Task: estimate the PBEsol result for tetragonal Sr2AgO4 [I4/mmm].
Answer: volume of the unit cell (Z = 2) 199.1 Å³

Task: estimate the AM05 result for monoclinic HfZrTiMoSi8 [P2].
Answer: volume of the unit cell 175.4 Å³ and number of formula units Z 1

Task: estimate the PBEsol result for orthorhombic K2AuBi [Cmcm].
Answer: volume of the unit cell (Z = 4) 549.1 Å³

Q: What does r2SCAN+rVV10 give for hexagonal ThAuAl [P-62m]?
A: The volume of the unit cell (9 atoms) is 201.8 Å³.

Q: What does r2SCAN give for Mg6FeO8 [Fm-3m]?
A: The volume of the unit cell (60 atoms) is 589.2 Å³.

Q: What does r2SCAN+U give for triclinic Sr3Cu2Mo4O16 [P-1]?
A: The volume of the unit cell is 736.5 Å³ and the number of formula units Z is 2.

Task: estimate the GFN1-xTB (tight binding) result for orthorhombic Ge5Si [Imm2].
Answer: volume of the unit cell (Z = 2) 287.2 Å³

Q: What does HSE06 give for tetragonal Mg6CdAl [P4/mmm]?
A: The volume of the unit cell (8 atoms) is 171.5 Å³ and the volume per atom is 21.44 Å³.

Task: estimate the r2SCAN+U+rVV10 result for orthorhombic NiGaAlO4 [Imma].
Answer: volume of the unit cell (Z = 4) 268.8 Å³

Q: What does r2SCAN give for trigonal Ge3C2S2 [P3]?
A: The volume of the unit cell (14 atoms) is 273.0 Å³.

Task: estimate the PBE result for orthorhombic SnSiO4 [Pmma].
Answer: volume of the unit cell 271.5 Å³ and number of formula units Z 2

Q: What does r2SCAN+rVV10 give for rhombohedral GeSc2Te4 [R3m]?
A: The volume of the unit cell (hexagonal axes) is 621.1 Å³ and the number of atoms in the cell is 21.

Q: What does LDA give for monoclinic PoCl [C2/m] (remark: doubtful: it relaxed to a cell whose proportions differ from the given one's by over 8%)?
A: The volume of the unit cell is 445.7 Å³ and the number of formula units Z is 8.

Task: estimate the SevenNet-0 (machine-learned potential) result for monoclinic NbW3Co3NiGe4 [Pm].
Answer: volume of the unit cell (Z = 1) 166.4 Å³ and volume per atom 13.87 Å³

Task: estimate the PET-OMAD-S (machine-learned potential) result for wurtzite CdTe [P63mc].
Answer: volume of the unit cell 137.1 Å³, number of atoms in the cell 4 and volume per atom 34.27 Å³

Q: What does GFN1-xTB (tight binding) give for Sn4PbGeSi2 [I-4]?
A: The volume of the unit cell is 481.3 Å³ and the number of atoms in the cell is 16.